Simulation summary

crystal, symmetry, system, functional, remark, result, observed
BaScMgPt₂, I4̄m2, -, r²SCAN, -, width of hyperbolic range 0.00 eV; mean interband ε2 from 800 to 2500 nm 31, -
La₂AgBi, P4/mmm, -, r²SCAN+rVV10, -, "electrons per atom (filled shells, La 5d) 2.2; band centre from the Fermi level (filled shells, La 5d) -1.97 eV; electrons per atom (filled shells, La 4f) 0.2; band centre from the Fermi level (filled shells, La 4f) -1.53 eV; electrons per atom (filled shells, Ag 4d) 9.8; band centre from the Fermi level (filled shells, Ag 4d) -4.95 eV", -
brannerite-type zinc metavanadate, C2/m, Ho_Zn, HSE, -, zero phonon line (hole capture at charge 0) 2.48 eV; relaxation energy (hole capture at charge 0) 0.83 eV; mean phonon energy (hole capture at charge 0) 83 meV; classical barrier to nonradiative capture (hole capture at charge 0) 0.82 eV; emission peak if radiative (hole capture at charge 0) 1.65 eV; emission width at 300 K (hole capture at charge 0) 0.64 eV, -
NbNi2Pt8, C2/m, -, r²SCAN, -, states at the Fermi level per eV per atom of its element (Nb 4d) 0.84; states at the Fermi level per eV per atom of its element (Ni 3d) 1.30; states at the Fermi level per eV per atom of its element (Pt 5d) 0.75, -
cubic indium(III) phosphide, F4̄3m, -, r²SCAN+rVV10 shifted to the HSE06 gap, -, refractive index at long wavelengths 3.02; electronic permittivity 9.13; refractive index at 589 nm 3.40; onset of direct absorption at 1 per μm 1.46 eV; theoretical onset above band gap 0.04 eV; onset of direct absorption at 10 per μm 2.71 eV, "refractive index = 3.4, electronic permittivity = 9.61 (300 K)"
Cs₂TiGe₃O₉, P6₃/m, -, r²SCAN + spin-orbit coupling, -, valence spin splitting 0.00 meV; valence spin splitting coefficient α 0.00 eV Å; conduction spin splitting 0.00 meV; conduction spin splitting coefficient α 0.00 eV Å, -
SrCaPd₂, P4/mmm, -, r²SCAN, -, unscreened plasma energy of free electrons 3.54 eV; least unscreened plasma energy over polarisations 3.19 eV; lowest plasmon 9.55 eV; plasmonic quality −ε1/ε2 at 633 nm 0.97; sunlight absorbed by an opaque piece 37 %; daylight through a 10 nm film 44 %, -
Hf₃Cu₄Zn₂, C2/m, -, r²SCAN, -, wavelength (dip in reflectance) 740 nm; reflectance (dip in reflectance) 58 %, -
cubic spinel ZIS, -, -, r²SCAN, -, "band centre from the valence band top (filled shells, S 3p) -2.09 eV", -
K₂MoO₄ (dipotassium molybdate), Fd3̄m, -, DFT-LDA, -, theoretical smallest direct gap 4.725 eV, -
Ru₃AlGe₂, Cmmm, -, r²SCAN, -, unscreened plasma energy of free electrons 5.97 eV; least unscreened plasma energy over polarisations 5.23 eV; lowest plasmon 22.69 eV; sunlight absorbed by an opaque piece 45 %; daylight through a 10 nm film 32 %; width of hyperbolic range 0.00 eV, -
Mg3Fe4Mo6O24, P-1, -, r²SCAN+U shifted to the HSE06 gap, -, refractive index at long wavelengths 2.17; electronic permittivity 4.70; refractive index at 589 nm 2.36; birefringence at long wavelengths 0.092; birefringence at 589 nm 0.160; onset of direct absorption at 1 per μm 1.99 eV, -
SnPb₃C₂Ge₂, Pmm2, -, GGA-PBEsol, -, lowest optical phonon at the zone centre (negative if imaginary) 25.52 cm⁻¹, -
Al₁₀Si₂O₁₉, Pm, -, r²SCAN, signs depend on the cell's orientation, piezoelectric strain coefficient (d31) -1.4 pC/N; piezoelectric strain coefficient (d32) -1.4 pC/N; piezoelectric strain coefficient (d33) 4.6 pC/N; piezoelectric strain coefficient (d35) -4.6 pC/N, -
Zr₁₂AgIn₃, P4/mmm, -, r²SCAN, -, mean Bader charge (Zr) 0.52 e; mean Bader charge (Ag) -1.72 e; mean Bader charge (In) -1.50 e, -
NaScCdH₆, P6̄, -, r²SCAN, without LO-TO splitting, highest zone-center phonon 1380 cm⁻¹, -
chalcopyrite magnesium silicon arsenide, I4̄2d, "temperature: 300, mass of: Mg, mass: 112.4", "Boltzmann equation in the hybrid HSE06, with Mg's mass set to 112.4", -, "share of the lattice thermal conductivity that is tunnelling between modes at 300 K by the Boltzmann equation in HSE06, with one element's mass changed 0.99 %; share of the heat-carrying phonons' scattering that is by four-phonon collisions at 300 K by the Boltzmann equation in HSE06, with one element's mass changed 8.8 %; free path beyond which half of the heat is carried at 300 K by the Boltzmann equation in HSE06, with one element's mass changed 251.9 nm; lattice thermal conductivity along a at 300 K by the Boltzmann equation in HSE06, with one element's mass changed 10.50 W/(m K); lattice thermal conductivity along b at 300 K by the Boltzmann equation in HSE06, with one element's mass changed 10.50 W/(m K); lattice thermal conductivity along c at 300 K by the Boltzmann equation in HSE06, with one element's mass changed 9.35 W/(m K)", -
Hf₃CoBi, P2₁/m, -, GGA-PBEsol, without LO-TO splitting, highest zone-center phonon 303 cm⁻¹, -
EuWF₆, C2/m, -, r²SCAN+U, -, states at the Fermi level per eV per atom of its element (Eu 5d) 0.051; states at the Fermi level per eV per atom of its element (Eu 4f) 3.99; states at the Fermi level per eV per atom of its element (W 5d) 1.64; states at the Fermi level per eV per atom of its element (F 2p) 0.078, -
Hf₆NbAl₅, Cmmm, -, r²SCAN, -, mean Bader charge (Hf) 0.65 e; mean Bader charge (Nb) -0.51 e; mean Bader charge (Al) -0.67 e, -
Mn2PtAu4, C2/m, -, r²SCAN, -, field gradient Vzz (Mn) -1.03 ×10²¹ V/m²; field gradient's asymmetry (Mn) 0.80; quadrupole coupling size (Mn) 8.21 MHz; highest NQR line (Mn) 2.25 MHz, -
Pb₂AcFeO₆, R3, -, r²SCAN+U, -, energy above hull 163 meV/atom; density 8.61 g/cm³; formation energy with spin-orbit coupling -1.807 eV/atom, -
Ti3BrCl7, P1, -, r²SCAN+U+rVV10, -, field gradient Vzz (Br) 2.54 ×10²¹ V/m²; field gradient's asymmetry (Br) 0.19; quadrupole coupling size (Br) 18.9 MHz; highest NQR line (Br) 9.52 MHz, -
TiAl3-type VPt₃, -, +1% biaxial strain in the (100) plane, HSE, -, theoretical band gap 0.00 eV, -
"P4̄m2 InGaP₂ (100) [zincblende (110)] covered by Pm3̄m SrTl (110), lattice match 3", -, -, r²SCAN+rVV10, this method failed a lab check: work of separation, work of separation 1.22 J/m², -
AgCuAl, P3̄m1, on the lattice of PtCuAl, HSE, -, theoretical band gap 0.00 eV, -
C₄H₁₂AlLi, P2₁/c, -, r²SCAN+rVV10, -, quadrupole coupling size (Al) 2.97 MHz; highest NQR line (Al) 0.862 MHz, -
C₁₈H₁₄O₂S₂, P1̄, at 4 GPa, HSEsol, -, theoretical smallest direct gap 1.437 eV, -
CaY₅Co₆C₆, P4̄m2, -, r²SCAN, -, density 5.44 g/cm³; cohesive energy 5.67 eV/atom; states at Fermi level 0.473 per eV per atom, -
Al₀.₁₂₅Ga₀.₈₇₅As₀.₈₁₂₅P₀.₁₈₇₅/Al₀.₉₃₇₅Ga₀.₀₆₂₅As₀.₉₃₇₅P₀.₀₆₂₅ on a (001) Al₀.₉₃₇₅Ga₀.₀₆₂₅As substrate, -, -, HSE06 + spin-orbit coupling, -, electron barrier from the first layer into the second -0.046 eV; hole barrier from the first layer into the second 0.447 eV; theoretical first layer's gap 1.561 eV; theoretical second layer's gap 1.962 eV, -
NaZr₂VF₁₁, C2/m, -, r²SCAN+U, -, "electrons per atom (filled shells, Zr 4d) 1.5; band centre from the valence band top (filled shells, Zr 4d) -7.52 eV; electrons per atom (filled shells, V 3d) 3.3; band centre from the valence band top (filled shells, V 3d) -0.63 eV; electrons per atom (filled shells, F 2p) 5.6; band centre from the valence band top (filled shells, F 2p) -6.37 eV", -
Ba2Pt3Sn5, Ibam, -, r²SCAN, -, mean Bader charge (Ba) 1.27 e; mean Bader charge (Pt) -1.25 e; mean Bader charge (Sn) 0.24 e, -